Calculated properties

SnGe3SeTe3 [Pm]; r²SCAN+rVV10+SOC; cell volume V 226.4 Å³; number of formula units Z 1
MoPd12 [Im-3]; DFT (PBEsol); cell volume V (Z = 2) 392.6 Å³; volume per atom 15.10 Å³
ordered Mg0.625Zn0.375 [Amm2, #38]; SevenNet-l3i5 (machine-learned potential); cell volume V (16 atoms) 308.6 Å³; volume per atom 19.28 Å³
Ta2 Te3 [C2/m, #12]; rev-vdW-DF2; cell volume V (20 atoms) 524.4 Å³; volume per atom 26.22 Å³
half-Heusler TiPtSn [F-43m]; DFT-LDA; cell volume V 227.9 Å³; number of formula units Z 4; volume per atom 18.99 Å³
α-Si3N4 [P31c]; r2SCAN meta-GGA; cell volume V (Z = 4) 292.5 Å³
F6 Mn1 Zr1 [R-3, #148]; DFT (PBEsol); cell volume V (hexagonal axes) 414.5 Å³; number of atoms in the cell 24; volume per atom 17.27 Å³
ordered Ga0.5Al0.5P0.5Sb0.5 [Cm, #8]; r²SCAN+rVV10; cell volume V (16 atoms) 387.8 Å³